First-principles data

* Ni4Pt2In2N [P4/mmm], neutral N vacancy, N-rich: r2SCAN meta-GGA defect formation energy 0.4 eV